Computed values

At the DFT-r2SCAN level, BiPd2Li [Fm-3m] shows a G of 17 GPa and an elastic modulus of 47 GPa.
According to HSE06+SOC, electrons in KSb2(PO4)(SO4)2 [P-1] has an absolute Seebeck coefficient S(T = 600 K) at doping level N = 1e+18 cm⁻³ of -687 μV K⁻¹, an absolute Seebeck coefficient S(T = 600 K) at doping level N = 1e+19 cm⁻³ of -489 μV K⁻¹, an absolute Seebeck coefficient S(T = 600 K) at doping level N = 1e+20 cm⁻³ of -292 μV K⁻¹ and an absolute Seebeck coefficient S(T = 600 K) at doping level N = 1e+21 cm⁻³ of -112 μV K⁻¹.
According to r2SCAN+rVV10 with HSE06 band edges, C2/c MgGeO3(11-1) on P-6m2 GaSe(0001) has a VBO (MgGeO3 relative to GaSe) of -2.67 eV and a CBO (MgGeO3 relative to GaSe) of 0.139 eV.
At the r2SCAN+rVV10 level, C13H8Cl4N2 [P-1] shows a ΔE(VB1–VB2) of 0.17 eV.
At the DFT-HSE06 level, a Bi2CaO4(010) slab [Fdd2] (slab thickness = 6.0 Å) (remark: doubtful: it includes the strain energy of another functional's geometry) shows a surface energy of 0.39 J m⁻².
According to r2SCAN+rVV10, InSbSe [Cm] has a G of 11.5 GPa, an elastic modulus of 29.3 GPa, a Poisson ratio (ν) of 0.27, a calculated density of 5.21 g cm⁻³, a bulk modulus (K) of 20.0 GPa and an AU of 1.6.
At the DFT-r2SCAN level, Bi2Si3O9 [P6_3/m] (temperature: 600 K) shows an upper cut-off frequency enclosing 50% of the integrated spectral thermal conductivity κ(ω) of 41 cm^-1 and an upper cut-off frequency enclosing 90% of the integrated spectral thermal conductivity κ(ω) of 314 cm^-1.
According to DFT-r2SCAN, Ti4PN2S [P-6m2] has an average Ti Bader charge of 1.62 e, an average P Bader charge of -1.37 e, an average N Bader charge of -1.88 e and an average S Bader charge of -1.33 e.
At the PBEsol+DMFT level, Ru2YGeP [I4mm] shows a largest long-lived d-shell local moment in the paramagnetic state of 0.071 μ_B, a largest instantaneous d-shell magnetic moment of 1.441 μ_B and a m*/m_band of 1.070.
According to DFT-r2SCAN, GaZn2CuY4 [R-3m] has a computed band gap of 0.00 eV.
According to DFT-r2SCAN, GaZn2O2N [Cmc2_1] has an electron DOS mass mde of 0.19 m0, a Nc at 300 K of 2.1e+18 cm⁻³, an energy of the next conduction band above the lowest one of 3.81 eV, a hole mass of 1.9 m0, a DOS effective mass m*_DOS (holes) of 2.5 m0 and a valence band effective density of states Nv at 300 K of 9.8e+19 cm⁻³.
According to r2SCAN+SOC, VTeS2 [P2/m] has a MAE of 0.091 meV per magnetic atom and a spin contribution to the magnetization of 0.10 T.
At the DFT-r2SCAN level, AlSO4F [C2/c] (temperature: 600 K) shows an upper cut-off frequency enclosing 50% of the integrated spectral thermal conductivity κ(ω) of 134 cm^-1 and an upper cut-off frequency enclosing 90% of the integrated spectral thermal conductivity κ(ω) of 466 cm^-1.
At the DFT-r2SCAN level, CrIr8 [I4/mmm] shows a Cr 3d orbital occupancy per atom of 5.0, an occupied Cr 3d band center relative to the Fermi level of -2.42 eV, an Ir 5d orbital occupancy per atom of 7.8 and an occupied Ir 5d band center relative to the Fermi level of -3.83 eV.
At the DD-r2SCANH with spin-orbit coupling level, scheelite-type LuVO4 [I41/a] shows a bandgap difference (lowest direct − fundamental, DD-r2SCANH) of 0.00 eV.
According to r2SCAN+rVV10, C19H18N2O [P-1] has an energy above the ground-state hull of 178 meV/atom, an E_coh of 5.08 eV/atom and a calculated density of 1.34 g cm⁻³.